According to HSE06, interstitial H in H-LaBO3 (P21/m) has a (+1/-1) thermodynamic transition level above the valence band edge of 3.42 eV and a (+1/-1) thermodynamic transition level below the conduction band edge of 2.83 eV.
According to HSE06, an Au–Sb defect pair (Au<sub>Si</sub>–Sb<sub>Si</sub>) in Si has a (+1/0) thermodynamic transition level above the valence band edge of 0.31 eV, a (+1/0) thermodynamic transition level below the conduction band edge of 0.84 eV, a (0/-1) thermodynamic transition level above the valence band edge of 0.77 eV and a (0/-1) thermodynamic transition level below the conduction band edge of 0.38 eV.
According to DD-RSH-CAM, a F-on-S substitution (F<sub>S</sub>) in S1 Se2 Zn3 (#9) has a (+1/-1) thermodynamic transition level above the valence band edge of 2.62 eV and a (+1/-1) thermodynamic transition level below the conduction band edge of 0.69 eV.
According to r2SCAN, H on N's site in amorphous AlN (mean over sites) (remark: the same calculation in HSE06 failed its lab check in oxides; a learned potential made the glass) has a (+2/+1) thermodynamic transition level above the valence band edge of 1.41 eV, a (+1/0) thermodynamic transition level above the valence band edge of 1.15 eV and a (+2/0) thermodynamic transition level above the valence band edge of 1.28 eV.
According to r2SCAN+rVV10 with HSE06 band edges, Zr on Sm's site in NaSmSe2 (R-3m) (remark: further charges may be stable; 4f levels left out) has a (+1/0) thermodynamic transition level above the valence band edge of 2.04 eV and a (+1/0) thermodynamic transition level below the conduction band edge of 0.50 eV.
According to HSE06, an As vacancy (V<sub>As</sub>) in As2 Ba3 O8 (#166) (remark: further charges may be stable) has a (+2/+1) thermodynamic transition level above the valence band edge of 1.71 eV, a (+2/+1) thermodynamic transition level below the conduction band edge of 4.57 eV, a (+1/-1) thermodynamic transition level above the valence band edge of 3.17 eV, a (+1/-1) thermodynamic transition level below the conduction band edge of 3.11 eV, a (-1/-3) thermodynamic transition level above the valence band edge of 3.75 eV and a (-1/-3) thermodynamic transition level below the conduction band edge of 2.53 eV.
At the r2SCAN with HSE06 band edges level, a H interstitial defect (H<sub>i</sub>) in Pa3 Rh3 Sb4 (#220) shows a (+1/0) thermodynamic transition level above the valence band edge of 0.62 eV and a (+1/0) thermodynamic transition level below the conduction band edge of 0.29 eV.
According to r2SCAN+rVV10 with HSE06 band edges, a Si-on-Al substitution (Si<sub>Al</sub>) in Ag1 Al1 Cd1 Te3 (#8) has a (+1/0) thermodynamic transition level above the valence band edge of 0.78 eV, a (+1/0) thermodynamic transition level below the conduction band edge of 0.54 eV, a (0/-1) thermodynamic transition level above the valence band edge of 1.13 eV and a (0/-1) thermodynamic transition level below the conduction band edge of 0.20 eV.